DFT results

BiAuNaCs (space group Ama2) by r2SCAN (remark: doubtful) → CBM effective mass 0.27 mₑ
C12H30I4N2 (space group C2/m), at 3 GPa by PBEsol (remark: doubtful: the cell isn't fully relaxed) → CBM effective mass 1.29 mₑ